Computed values

Calculations on ThBa3Se7 in Imm2 with AMSET without the carriers' screening of phonons (r2SCAN's bands fitted to HSE06's, with spin-orbit coupling) yield an AMSET electron drift mobility at T = 300 K of 22 cm²/Vs, an AMSET power factor at 300 K and optimal electron doping of 5.4 μW/(cm K²), a S (AMSET, ne = 10¹⁹ cm⁻³, T = 300 K) of -322 uV/K, a maximum n-type thermoelectric figure of merit at 300 K for an assumed κL of 0.15, a second-best-axis μn at 300 K computed with AMSET of 9 cm²/Vs and an intrinsic electron–polar-phonon scattering rate at 300 K of 188.5 per ps.